- monoclinic PbCd3Se2S2 [C2, monoclinic], strained +1.5% in shear between [001] and [010]: B3LYP computed direct band gap 3.054 eV
- monoclinic Zn5In2S8 [C2, monoclinic]: r2SCAN meta-GGA bulk elastic modulus 56 GPa
- tetragonal CuAuInAlTe4 [I-4, tetragonal], biaxially strained by -1.6% in the (110) plane: HISS computed direct band gap 1.114 eV, strain-induced change in total energy 4.846 meV atom⁻¹, average in-plane stress (tensile positive) -1.641 GPa
- tetragonal Co2NiGa [P4/mmm, tetragonal]: DFT-LDA formation enthalpy -0.17 eV atom⁻¹
- orthorhombic Nb3Mn [Cmmm, orthorhombic]: PET-OMat-S (machine-learned potential) (remark: without LO-TO splitting) top zone-centre optical mode 241 1/cm
- Cmcm ZrSi2(010) on P-31m PbSb2O6(10-12): r2SCAN+rVV10 with HSE06 band edges (remark: this method failed a lab check: a barrier's change between two metals on one substrate) φBn 0.10 eV, φBp 3.11 eV
- orthorhombic Pt2AgB [Cmmm, orthorhombic]: rev-vdW-DF2 (remark: doubtful: it includes the strain energy of another functional's geometry) formation enthalpy -0.01 eV atom⁻¹
- monoclinic CrMoB3 [C2/m, monoclinic], SL with (m, n) = (2, 2): MACE-MPA-0 (machine-learned potential) modulus of rigidity (Hill average) 193.6 GPa, E_Hill 482.4 GPa, νH 0.246, polycrystalline longitudinal sound velocity 9.144 km/s, polycrystalline transverse sound velocity 5.309 km/s, θD^el 852.1 K
- CaMg11Pd [C2/m]: r2SCAN meta-GGA average volume per atom 22.8 Å³/atom
- Ru2CoNiSi4 [Cmmm], +0.5% biaxial strain in the (010) plane: DFT (PBEsol) average volume per atom 11.7 Å³/atom
- Im-3m Na(110) on P4/mbm YB4(100): r2SCAN+rVV10 interfacial work of separation 1.41 J m-2, shortest nearest-neighbour distance across the interface 2.64 Å, V_CPD -0.876 eV
- cubic Hg3Te2Cl2 [I2_13, cubic]: r2SCAN+rVV10 electric field gradient (EFG) Vzz at tellurium nuclei -11.1 ×10²¹ V/m², (Vxx − Vyy)/Vzz at the Te site 0.00, electric field gradient (EFG) Vzz at chlorine nuclei -2.53 ×10²¹ V/m², (Vxx − Vyy)/Vzz at the Cl site 0.00, magnitude of the Cl quadrupole coupling constant 4.99 MHz, max. NQR freq. (Cl) 2.49 MHz
- orthorhombic TiPt2 (010) surface [Immm, orthorhombic], d_slab = 9.4 Å: DFT (PBEsol) surface energy σ 2.80 J m-2
- tetragonal Mg2AgGa [P4/mmm, tetragonal]: r2SCAN meta-GGA mean atoms-in-molecules (AIM) basin volume for Mg 6.3 Å3, mean atoms-in-molecules (AIM) basin volume for Ag 30.2 Å3, mean atoms-in-molecules (AIM) basin volume for Ga 30.1 Å3
- rhombohedral Zr3TiSn4O12 [R3m, rhombohedral]: HSE06 hybrid DFT high-frequency relative permittivity 5.27, frequency of the lowest Γ-point optical mode 47 1/cm, frequency of the highest optical mode at the Γ point (LO–TO splitting included) 767 1/cm
- triclinic MgV6O5F19 [P1, triclinic]: HSE06 hybrid DFT computed energy band gap 2.99 eV
- tetragonal Ti3Rh2Cu [P4/mmm, tetragonal]: r2SCAN meta-GGA Fermi-level DOS projected onto Ti 3d orbitals (per eV per Ti atom) 0.91, Fermi-level DOS projected onto Rh 4d orbitals (per eV per Rh atom) 0.61, Fermi-level DOS projected onto Cu 3d orbitals (per eV per Cu atom) 0.087
- NdLuO3 [Pnma], interstitial Nd: r2SCAN, against HSE06's band edges (remark: 4f levels left out) donor transition level below the conduction band minimum 1.73 eV, EA − EV 4.51 eV, deepest defect transition level, from the nearer of the VBM and CBM 2.42 eV
- orthorhombic LaCuAg3Si2 [Amm2, orthorhombic], biaxially strained by -3% in the (001) plane: r2SCAN meta-GGA maximum distance from Ag to its first-shell neighbors 2.925 Å, out-of-plane strain ε⊥ for the (001) orientation 3.699 %
- tetragonal In2AlAs2Sb [I-4m2, tetragonal], external pressure of 4.5 GPa: r2SCAN meta-GGA relative volume variation -6.552 %
- monoclinic Na2CdUSe4 [P2/m, monoclinic]: r2SCAN+rVV10 Cd 4d PDOS per atom integrated over occupied states 10, centre of gravity of the occupied Cd 4d states with respect to the top of the valence band -8.73 eV, U 6d PDOS per atom integrated over occupied states 2.4, U 5f PDOS per atom integrated over occupied states 2.9, centre of gravity of the occupied U 5f states with respect to the top of the valence band -0.97 eV, Se 4p PDOS per atom integrated over occupied states 4.8
- orthorhombic Sr2Sn3Ge [Imm2, orthorhombic]: r2SCAN meta-GGA Sn 5s PDOS per atom integrated over occupied states 1.5, tin 5s band centre (filled states only, Fermi level at zero) -7.27 eV, Sn 5p PDOS per atom integrated over occupied states 3.1, tin 5p band centre (filled states only, Fermi level at zero) -2.51 eV, Ge 4s PDOS per atom integrated over occupied states 1.6, germanium 4s band centre (filled states only, Fermi level at zero) -8.36 eV
- tetragonal SrAu2Sn2 [I4/mmm, tetragonal]: r2SCAN meta-GGA plasma energy ħω_p 5.69 eV, root-mean-square Fermi velocity 9.79 ×10⁵ m/s, product of electrical resistivity ρ and carrier mean free path λ 15.2 ×10⁻¹⁶ Ω m², lowest plasma frequency ωp 5.49 eV, largest intraband plasma frequency 6.08 eV, ρ0λ along the best axis 14.3 ×10⁻¹⁶ Ω m²
- AlNbO4 [F-43m], at 2 GPa: DD-r2SCANH computed direct band gap 9.291 eV